Calculations on Cd₂ZnSe₃ [P3m1] with r2SCAN meta-GGA yield a lowest optical phonon at the zone centre (negative if imaginary) of 31.14 cm⁻¹. With PET-OMat-S (machine-learned potential), we obtain for MnBGe [P21/m] a lowest optical phonon at the zone centre (negative if imaginary) of 131.8 cm⁻¹.